r2SCAN gives MgNi₃Al₂ (P4/mmm) a ΔE_hull of 3 meV atom⁻¹, an E_coh per atom of 4.32 eV atom⁻¹, a density of states at the Fermi energy of 0.48 per eV per atom, an unrenormalised electronic heat capacity coefficient of 6.84 mJ/(mol K²) and a density of 5.66 g/cm^3.
r2SCAN gives WMoCo (Fddd) a ΔE_hull of 119 meV atom⁻¹, an E_coh per atom of 5.99 eV atom⁻¹, a density of states at the Fermi energy of 0.68 per eV per atom, an unrenormalised electronic heat capacity coefficient of 4.77 mJ/(mol K²), a density of 13.49 g/cm^3 and an E_form (SOC) of 0.120 eV atom⁻¹.
r2SCAN predicts that ScMoCr₄ (F4̄3m) has a ΔE_hull of 254 meV atom⁻¹, an E_coh per atom of 3.68 eV atom⁻¹, a density of states at the Fermi energy of 0.58 per eV per atom, an unrenormalised electronic heat capacity coefficient of 8.16 mJ/(mol K²) and a density of 7.08 g/cm^3.
r2SCAN gives BaCu₂Si (Pmmn) a ΔE_hull of 6 meV atom⁻¹, an E_coh per atom of 3.91 eV atom⁻¹, a density of states at the Fermi energy of 0.28 per eV per atom, an unrenormalised electronic heat capacity coefficient of 2.64 mJ/(mol K²) and a density of 5.75 g/cm^3.
r2SCAN predicts that DyNiSn (P6̄2m) (remark: 4f levels left out) has a ΔE_hull of 11 meV atom⁻¹, a density of states at the Fermi energy of 0.35 per eV per atom, an unrenormalised electronic heat capacity coefficient of 2.43 mJ/(mol K²), a density of 9.58 g/cm^3 and an E_form (SOC) of -0.702 eV atom⁻¹.
r2SCAN predicts that Zr₃SiSe₃ (I4₁32) has a ΔE_hull of 29 meV atom⁻¹, an E_coh per atom of 5.58 eV atom⁻¹, a density of states at the Fermi energy of 0.37 per eV per atom, an unrenormalised electronic heat capacity coefficient of 6.09 mJ/(mol K²) and a density of 5.70 g/cm^3.
r2SCAN gives Zr₃CoAu (C2/m) a ΔE_hull of 132 meV atom⁻¹, an E_coh per atom of 5.31 eV atom⁻¹, a density of states at the Fermi energy of 0.97 per eV per atom, an unrenormalised electronic heat capacity coefficient of 11.45 mJ/(mol K²), a density of 8.88 g/cm^3 and an E_form (SOC) of -0.283 eV atom⁻¹.
r2SCAN predicts that Tb2Ni2Zn (Immm) has a ΔE_hull of 0.0 meV atom⁻¹, a density of states at the Fermi energy of 0.57 per eV per atom, an unrenormalised electronic heat capacity coefficient of 6.75 mJ/(mol K²) and a density of 9.16 g/cm^3.
r2SCAN predicts that KRh2As2 (I4/mmm) has a ΔE_hull of 0.0 meV atom⁻¹, an E_coh per atom of 4.20 eV atom⁻¹, a density of states at the Fermi energy of 0.29 per eV per atom, an unrenormalised electronic heat capacity coefficient of 3.45 mJ/(mol K²) and a density of 6.11 g/cm^3.
r²SCAN+rVV10 predicts that Cu₃TiTe₃Se (R3m) has a ΔE_hull of 27 meV atom⁻¹, an E_coh per atom of 3.87 eV atom⁻¹, a density of states at the Fermi energy of 0.94 per eV per atom, an unrenormalised electronic heat capacity coefficient of 17.76 mJ/(mol K²), a density of 5.99 g/cm^3 and an E_form (SOC) of -0.429 eV atom⁻¹.
r2SCAN gives LaRh₂GaAs (P4/nmm) a ΔE_hull of 75 meV atom⁻¹, an E_coh per atom of 5.09 eV atom⁻¹, a density of states at the Fermi energy of 0.81 per eV per atom, an unrenormalised electronic heat capacity coefficient of 9.60 mJ/(mol K²) and a density of 8.77 g/cm^3.
r2SCAN predicts that BaZn₂F₇ (P2₁/c) has a ΔE_hull of 0.0 meV atom⁻¹, an E_coh per atom of 3.96 eV atom⁻¹, a density of states at the Fermi energy of 0.43 per eV per atom, an unrenormalised electronic heat capacity coefficient of 10.2 mJ/(mol K²) and a density of 5.07 g/cm^3.
r2SCAN gives V₂FeSi (Ama2) a ΔE_hull of 49 meV atom⁻¹, a density of states at the Fermi energy of 0.67 per eV per atom, an unrenormalised electronic heat capacity coefficient of 6.32 mJ/(mol K²) and a density of 6.40 g/cm^3.
r2SCAN predicts that ZrTaNi6 (P-6m2) has a ΔE_hull of 11 meV atom⁻¹, an E_coh per atom of 5.58 eV atom⁻¹, a density of states at the Fermi energy of 0.41 per eV per atom, an unrenormalised electronic heat capacity coefficient of 7.84 mJ/(mol K²), a density of 10.48 g/cm^3 and an E_form (SOC) of -0.383 eV atom⁻¹.
r2SCAN gives ScTi₄S₈ (R3̄m) a ΔE_hull of 7 meV atom⁻¹, an E_coh per atom of 5.28 eV atom⁻¹, a density of states at the Fermi energy of 0.49 per eV per atom, an unrenormalised electronic heat capacity coefficient of 14.8 mJ/(mol K²) and a density of 3.32 g/cm^3.
r2SCAN gives Pd₇ZnSb₂As₂ (I4/mmm) a ΔE_hull of 99 meV atom⁻¹, an E_coh per atom of 3.77 eV atom⁻¹, a density of states at the Fermi energy of 0.36 per eV per atom, an unrenormalised electronic heat capacity coefficient of 10.3 mJ/(mol K²), a density of 8.86 g/cm^3 and an E_form (SOC) of -0.345 eV atom⁻¹.